First-principles data

| Formula | Symmetry | Case | Method | Result |
|---|---|---|---|---|
| Y-Au-Zn compound YAu2Zn9 | No. 141 | - | r²SCAN | volume 16.0 Å3/atom |
| calcium hexaluminate | No. 186 | - | r²SCAN | largest component of the Pockels tensor 0.77 pm/V; maximum electro-optic figure of merit n³r 4.11 pm/V; largest n³r divided by the dielectric constant along the field 0.28 pm/V |
| Mn-Fe-Ni compound MnFe3Ni8 | No. 69 | +4.5% [001]/[010] shear strain | WC | near-Fermi-level density of states (DOS, window half-width ≈ 0.4 eV) 0.963 states/eV per atom; spin polarisation in the vicinity of the Fermi level -34.26 %; largest on-site spin moment 2.914 μ_B |
| PaI2Br2 | No. 55 | - | r2SCAN+rVV10 | density-of-states mass of conduction electrons 12 m_0; conduction band effective density of states N_c at 300 K 1.1e+21 cm⁻³; energy separation to the next conduction band of the same spin 0.00 eV; energy distance to the bottom of the conduction band of opposite spin 0.45 eV; effective mass (holes) 0.53 m_0; density of states effective mass of holes 2.5 m_0 |